We ran PET-OMat-S (machine-learned potential) on tetragonal V$_{2}$MnPd$_{9}$ in P4/mmm and found that its unit cell volume is 178.1 Å³, its number of formula units Z is 1 and its volume per atom is 14.84 Å³.
We ran r²SCAN on PbSb2O6-type CaSb$_{2}$O$_{6}$ in P$\bar{3}$1m and found that its unit-cell volume (Z = 1) is 120.7 Å³.
When hexagonal Hf$_{2}$Ru$_{12}$P$_{7}$ in P$\bar{6}$ is calculated with r²SCAN, the unit cell volume is 288.8 Å³, the number of formula units Z is 1 and the volume per atom is 13.75 Å³.
When BaV2PdO8 in P-3 is calculated with SevenNet-l3i5 (machine-learned potential), the volume of the conventional unit cell (Z = 1) is 184.8 Å³.
When Ru2PtAgAl4 in R-3m, #166 is calculated with LDA, the volume of the conventional unit cell (hexagonal axes) is 327.6 Å³ and the number of atoms in the cell is 24.
When monoclinic Y$_{2}$Ga$_{2}$Ge in C2/m is calculated with r²SCAN, the cell volume V (Z = 4) is 438.0 Å³.
When orthorhombic Rb$_{2}$NiP$_{2}$ in Cmcm is calculated with r²SCAN+rVV10, the cell volume V (20 atoms) is 498.8 Å³.
When cubic WO$_{3}$ is calculated with PET-OMAD-S (machine-learned potential), the cell volume V is 55.13 Å³ and the number of formula units Z is 1.